DFT results

monoclinic YCe2Rb3Se6 (C2/m) was studied in r²SCAN+rVV10 shifted to the HSE06 gap, where its refractive index at long wavelengths equals 2.06, its electronic permittivity equals 4.22, its refractive index at 589 nm equals 2.12, its birefringence at long wavelengths equals 0.088, its birefringence at 589 nm equals 0.103 and its Abbe number equals 24.

Within r²SCAN+rVV10 shifted to the HSE06 gap, orthorhombic BeTbCsSe3 (Cmcm) is found to have a refractive index at long wavelengths of 2.25, an electronic permittivity of 5.07, a refractive index at 589 nm of 2.37, a birefringence at long wavelengths of 0.110, a birefringence at 589 nm of 0.155 and a Abbe number of 13.

Within r²SCAN+rVV10 shifted to the HSE06 gap, monoclinic C12H8Br2N2O2Os (Pc) is found to have a refractive index at long wavelengths of 1.93, an electronic permittivity of 3.71, a refractive index at 589 nm of 2.01, a birefringence at long wavelengths of 0.161, a birefringence at 589 nm of 0.191 and a Abbe number of 12.

Within r²SCAN shifted to the HSE06 gap, monoclinic CuCeSe2 (P21/c) is found to have a refractive index at long wavelengths of 2.90, an electronic permittivity of 8.38, a refractive index at 589 nm of 3.10, a birefringence at long wavelengths of 0.139, a birefringence at 589 nm of 0.257 and an onset of direct absorption at 1 per μm of 1.70 eV.

monoclinic NpNaK2Br8 (P2/m) was studied in r²SCAN+rVV10 shifted to the HSE06 gap, where its refractive index at long wavelengths equals 1.78, its electronic permittivity equals 3.19, its refractive index at 589 nm equals 1.92, its birefringence at long wavelengths equals 0.099, its birefringence at 589 nm equals 0.188 and its onset of direct absorption at 1 per μm equals 2.10 eV.

Within r²SCAN shifted to the HSE06 gap, orthorhombic MnEuOSe (Cmc21) is found to have a refractive index at long wavelengths of 2.48, an electronic permittivity of 6.17, a refractive index at 589 nm of 2.91, a birefringence at long wavelengths of 0.036, a birefringence at 589 nm of 0.272 and an onset of direct absorption at 1 per μm of 1.87 eV.

Within r²SCAN+U shifted to the HSE06 gap, triclinic Ni15O28 (P-1) is found to have a refractive index at long wavelengths of 2.74, an electronic permittivity of 7.51, a refractive index at 589 nm of 3.06, a birefringence at long wavelengths of 0.617, a birefringence at 589 nm of 0.803 and an onset of direct absorption at 1 per μm of 2.28 eV.

La2Be2O5 (C2/c) was studied in r²SCAN shifted to the HSE06 gap, where its refractive index at long wavelengths equals 1.98, its electronic permittivity equals 3.92, its refractive index at 589 nm equals 2.01, its birefringence at long wavelengths equals 0.062, its birefringence at 589 nm equals 0.064 and its Abbe number equals 46.

triclinic MgZr(PO4)2·4H2O (P-1) was studied in r²SCAN shifted to the HSE06 gap, where its refractive index at long wavelengths equals 1.60, its electronic permittivity equals 2.57, its refractive index at 589 nm equals 1.62, its birefringence at long wavelengths equals 0.027, its birefringence at 589 nm equals 0.029 and its Abbe number equals 57. When MgZr(PO4)2(H2O)4 (phase not stated) is measured, the refractive index is 1.597 (at 589 nm, least principal value).

Ca3Pa2MgP6 (C2/m) was studied in r²SCAN shifted to the HSE06 gap, where its refractive index at long wavelengths equals 3.33, its electronic permittivity equals 11.1, its refractive index at 589 nm equals 4.37, its birefringence at long wavelengths equals 0.258, its birefringence at 589 nm equals 0.702 and its onset of direct absorption at 1 per μm equals 1.66 eV.

Within r²SCAN+U shifted to the HSE06 gap, tetragonal Cr2MnF8 (I-42m) is found to have a refractive index at long wavelengths of 1.63, an electronic permittivity of 2.67, a refractive index at 589 nm of 1.66, a birefringence at long wavelengths of 0.012, a birefringence at 589 nm of 0.014 and a Abbe number of 37.

orthorhombic CdRa2As2 (Cmc21) was studied in r²SCAN+rVV10 shifted to the HSE06 gap, where its refractive index at long wavelengths equals 3.13, its electronic permittivity equals 9.80, its refractive index at 589 nm equals 3.69, its birefringence at long wavelengths equals 0.011, its birefringence at 589 nm equals 0.340 and its onset of direct absorption at 1 per μm equals 0.95 eV.

monoclinic FeLa6Cl11 (C2/m) was studied in r²SCAN+rVV10 shifted to the HSE06 gap, where its refractive index at long wavelengths equals 2.45, its electronic permittivity equals 5.99, its refractive index at 589 nm equals 2.72, its birefringence at long wavelengths equals 0.180, its birefringence at 589 nm equals 0.734 and its onset of direct absorption at 1 per μm equals 1.26 eV.

triclinic CoCeCl6 (P-1) was studied in r²SCAN+U+rVV10 shifted to the HSE06 gap, where its refractive index at long wavelengths equals 2.00, its electronic permittivity equals 4.00, its refractive index at 589 nm equals 2.14, its birefringence at long wavelengths equals 0.149, its birefringence at 589 nm equals 0.214 and its onset of direct absorption at 1 per μm equals 2.70 eV.

Within r²SCAN shifted to the HSE06 gap, orthorhombic SnCrAgSe2S2 (Imm2) is found to have a refractive index at long wavelengths of 3.11, an electronic permittivity of 9.67, a refractive index at 589 nm of 3.69, a birefringence at long wavelengths of 0.100, a birefringence at 589 nm of 0.183 and an onset of direct absorption at 1 per μm of 0.90 eV.

Within r²SCAN shifted to the HSE06 gap, cubic Ho2C3O9 (I213) (remark: 4f levels left out) is found to have a refractive index at long wavelengths of 1.63, an electronic permittivity of 2.66, a refractive index at 589 nm of 1.64, a Abbe number of 61, an onset of direct absorption at 1 per μm of 7.90 eV and a theoretical onset above band gap of 0.09 eV.